When La on Li's site in Li5La5Si4N12 (P-4b2) (site 8i at 0.12 0.29 0.14, in the growth that favours it most) is calculated with r2SCAN with HSE06 band edges (remark: further charges may be stable), the energy of defect formation with the Fermi level at the gap centre is 0.34 eV.